Simulation summary

According to mBEEF, Hg replacing In in InRbCs₂I₄ (P2/m) (1/4 substitution) has a total spin magnetic moment of the cell of 1.006 μB and a largest on-site spin moment of 0.351 μB.